1. monoclinic C2H6O2Se [C2/c, monoclinic]: r2SCAN+D4 E_form -0.25 eV atom⁻¹
2. BaHgO2 [R-3m], -1% biaxial strain in the (0001) plane: DFT (PBEsol) arithmetic mean of the Voigt and Reuss shear moduli 11.47 GPa, E_Hill 32.17 GPa, second-order elastic constant C11 65.08 GPa, second-order elastic constant C12 33.44 GPa, second-order elastic constant C13 48.30 GPa